| Crystal | Symmetry | Functional | Daylight through a 10 nm film [%] | Width of hyperbolic range [eV] | Mean interband ε2 from 800 to 2500 nm |
|---|---|---|---|---|---|
| GaMgRb2Sb2 | Ibam | r²SCAN+rVV10 | 40 | 0.56 | 1.2 |
| AuAg5Te6 | C2/m | r²SCAN+rVV10 | 71 | 0.00 | 31 |
| Mo3KS3 | P6_3/m | r²SCAN+rVV10 | 45 | 0.50 | 0.27 |
| Zr2HfCaN4 | Imma | r2SCAN | 85 | 0.00 | 5.6 |
| Al6CuPd5 | Cmmm | r2SCAN | 61 | 0.00 | 17 |
| BaSc4O6 | Cmcm | r2SCAN | 85 | 0.22 | 8.9 |
| C16H4AgCl4N8 | I4_1/a | r²SCAN+rVV10 | 74 | 0.17 | 2.8 |
| Ca3Y3MgSe8 | R-3m | r²SCAN+rVV10 | 91 | 0.00 | 0.23 |
| AuCuSbTe | R-3m | r2SCAN | 37 | 0.00 | 46 |
| hcp Zn | P6_3/mmc | r2SCAN | 6 | 0.24 | 12 |
| TaBa2OS3 | Immm | r2SCAN | 85 | 1.14 | 0.34 |
| Hf2YN3 | Immm | r2SCAN | 81 | 0.00 | 8.9 |